Calculated properties

r2SCAN+D4 gives C$_{5}$H$_{7}$N$_{11}$O$_{6}$ (P$\bar{1}$, no. 2) (at 0.5 GPa) (remark: doubtful) a hole mass (harmonic mean over directions) of 4.375 m_e. DFT-r2SCAN predicts that Pb$_{2}$Bi$_{3}$LaSn$_{2}$O$_{12}$ (R3, no. 146) has a hole mass (harmonic mean over directions) of 1.819 m_e. DFT-r2SCAN predicts that Cd$_{4}$Pb$_{2}$Se$_{3}$Te$_{3}$ (Cm, no. 8) (at 3 GPa) has a hole mass (harmonic mean over directions) of 0.656 m_e. v2-sregTM predicts that Cd$_{2}$Mg$_{2}$CsAs$_{3}$ (Pmmm, no. 47) has a hole mass (harmonic mean over directions) of 0.337 m_e. DFT-r2SCAN predicts that bronze-phase titanium dioxide (remark: doubtful) has a hole mass (harmonic mean over directions) of 3.807 m_e. When TiO2 (anatase, I41/amd) is measured, the hole mass is 0.8 m_e. DFT-r2SCAN predicts that Cd$_{4}$MgTe$_{5}$ (I$\bar{4}$m2, no. 119) has a hole mass (harmonic mean over directions) of 0.268 m_e. HISS gives ZrSn$_{2}$SSe$_{5}$ (P3m1, no. 156) (remark: doubtful) a hole mass (harmonic mean over directions) of 0.539 m_e. DFT-HSE06 gives Mg$_{2}$SrAs$_{2}$O$_{8}$ (P$\bar{3}$, no. 147) (remark: doubtful) a hole mass (harmonic mean over directions) of 7.237 m_e. DFT-r2SCAN gives Sr2AsBr (I41/amd) a hole mass (harmonic mean over directions) of 0.641 m_e, a shear modulus (Hill average) of 21.21 GPa, a Young's modulus (Hill average) of 51.90 GPa, an elastic constant C11 of 87.66 GPa, an elastic constant C12 of 14.92 GPa and an elastic constant C13 of 13.22 GPa. DFT-PBEsol predicts that Zn$_{2}$Cd$_{2}$Se$_{3}$Te (C2, no. 5) (-0.5% biaxial strain in the (001) plane) has a hole mass (harmonic mean over directions) of 0.172 m_e, an energy relative to the unstrained cell of 0.385 meV/atom and a mean in-plane stress, positive in tension of -0.369 GPa. vdW-DF2 gives SnZn4S3Se2 (Imm2) a hole mass (harmonic mean over directions) of 1.114 m_e. rev-vdW-DF2 gives a 2D sheet of 2H-tungsten ditelluride (P6$_{3}$/mmc, no. 194) (1 layer) a hole mass (harmonic mean over directions) of 0.423 m_e. DFT-PBEsol gives MoZn$_{2}$O$_{4}$ (C2/c, no. 15) (+1.2% uniaxial strain along [010]) a hole mass (harmonic mean over directions) of 0.312 m_e, an energy relative to the unstrained cell of 0.279 meV/atom and a uniaxial stress, positive in tension of 0.850 GPa. LAK gives Ga$_{2}$S$_{2}$Te (I4$_{1}$md, no. 109) (+1% uniaxial strain along [100], other dimensions held) a hole mass (harmonic mean over directions) of 1.725 m_e. rVV10+SOC gives Mg2Cd2STe3 (Pmm2) a hole mass (harmonic mean over directions) of 0.234 m_e, a shear modulus (Hill average) of 13.01 GPa, a Young's modulus (Hill average) of 35.13 GPa, a Poisson's ratio (Hill average) of 0.350 and a longitudinal speed of sound in a polycrystal of 3.567 km/s. DFT (LDA) gives SO2 (Aea2) (at 0.5 GPa) a hole mass (harmonic mean over directions) of 1.415 m_e. DFT (LDA) predicts that GaLaOSeS (P2$_{1}$/m, no. 11) (remark: doubtful) has a hole mass (harmonic mean over directions) of 0.499 m_e. mBJ predicts that Bi$_{2}$CaO$_{6}$ (P$\bar{3}$1m, no. 162) (+1% biaxial strain in the (10-10) plane, other dimensions held) has a hole mass (harmonic mean over directions) of 5.247 m_e. DFT-r2SCAN predicts that B$_{4}$NP$_{2}$As (Cm, no. 8) has a hole mass (harmonic mean over directions) of 0.263 m_e. r2SCAN+rVV10 predicts that Cd6HgS6Se (R3m) has a hole mass (harmonic mean over directions) of 0.336 m_e. DFT-r2SCAN gives Al$_{3}$In$_{2}$P$_{5}$ (R3m, no. 160) (-1.5% biaxial strain in the (10-10) plane) a hole mass (harmonic mean over directions) of 0.349 m_e, an energy relative to the unstrained cell of 5.191 meV/atom and a mean in-plane stress, positive in tension of -2.483 GPa. LAK gives BeCaSbH (P3m1, no. 156) a hole mass (harmonic mean over directions) of 0.275 m_e. TASK predicts that Zn$_{4}$MgSeTe$_{4}$ (R3m, no. 160) has a hole mass (harmonic mean over directions) of 0.349 m_e. rVV10 gives a sheet of Bi2Sb4Se3Te6 (Cm) (1 layer) a hole mass (harmonic mean over directions) of 0.284 m_e.